| Compound | Space group | Method | Result |
|---|---|---|---|
| copper cadmium germanium sulfide (Cu2CdGeS4) | I-42m, no. 121 | r2SCAN meta-GGA | unit-cell volume (16 atoms) 316.5 Å³; volume per atom 19.78 Å³ |
| Nb2Cr2CN | P4mm | MACE-MPA-0 (machine-learned potential) | unit cell volume (Z = 1) 69.22 Å³ |
| ZrHf2SiO8 | Pmm2, no. 25 | MACE-MPA-0 (machine-learned potential) | unit-cell volume (12 atoms) 131.9 Å³ |
| TlBiSeTe | P-6m2, no. 187 | BEEF-vdW | unit cell volume (Z = 2) 278.4 Å³; volume per atom 34.80 Å³ |